Calculations on YNiGe3 (space group Cmmm) with DFT-r2SCAN yield a shear modulus of 68.7 GPa and a Young's modulus of 170 GPa.